Computed values

formula & symmetry & case & functional & largest lasting moment of a d shell in the paramagnet [μB] & largest instantaneous moment of a d shell [μB] \\
\hline
S2 Se2 Sn1 Ti1 & P-3m1, No. 164 & Nb$_{\mathrm{Ti}}$ defect, 1-in-4 replacement & PBEsol+DMFT & 0.273 & 1.643 \\